Task: estimate the r2SCAN with HSE06 band edges result for C substituting for P in CaAgP (space group P-62m) (at (0, 0, 0), Wyckoff 1a).
Answer: E(0/−1) - E_VBM 0.02 eV and E_CBM - E(0/−1) 0.13 eV

Q: What does HSE06 + SOC give for In0.25Al0.75As/AlP0.4375Sb0.5625 on In0.25Al0.75As(001)?
A: The VBO (In0.25Al0.75As − AlP0.4375Sb0.5625) is -0.455 eV, the theoretical energy gap of In0.25Al0.75As is 1.929 eV and the theoretical energy gap of AlP0.4375Sb0.5625 is 1.350 eV.

Task: estimate the r2SCAN meta-GGA result for CaZnGa (space group P6_3/mmc).
Answer: ρ × λ (worst axis) 18.6 ×10⁻¹⁶ Ω m²

Q: What does r2SCAN meta-GGA give for Re2C (space group P63/mmc)?
A: The formation energy from the elements is -0.09 eV/atom.

Q: What does r2SCAN meta-GGA give for CrMn3Rh12 (space group P4/mmm)?
A: The m(Cr) is -2.41 Bohr magnetons.

Task: estimate the r2SCAN meta-GGA result for a neutral N-site vacancy in SrCaN2 (space group C2/m) (μ_N at the N-rich limit).
Answer: E_f 1.78 eV

Task: estimate the r2SCAN+rVV10 result for amorphous Ge12Si8Te80 (remark: a learned potential made the glass; this method failed its lab check; its conductivities tend to be low).
Answer: thermal conductivity (Allen-Feldman, 100 K) 0.117 W m⁻¹ K⁻¹, thermal conductivity (Allen-Feldman, 150 K) 0.120 W m⁻¹ K⁻¹, thermal conductivity (Allen-Feldman, 200 K) 0.121 W m⁻¹ K⁻¹, thermal conductivity (Allen-Feldman, 250 K) 0.122 W m⁻¹ K⁻¹, thermal conductivity (Allen-Feldman, 400 K) 0.123 W m⁻¹ K⁻¹ and thermal conductivity (Allen-Feldman, 500 K) 0.123 W m⁻¹ K⁻¹

Task: estimate the r2SCAN meta-GGA result for LaYRh2Ge4 (space group Immm).
Answer: V_zz at the La nucleus 7.34 ×10²¹ V/m², La-site field-gradient asymmetry parameter 0.92, magnitude of the La quadrupole coupling constant 36.6 MHz, highest zero-field quadrupole resonance frequency of the La nuclei 7.11 MHz, V_zz at the Y nucleus -2.45 ×10²¹ V/m² and Y-site field-gradient asymmetry parameter 0.16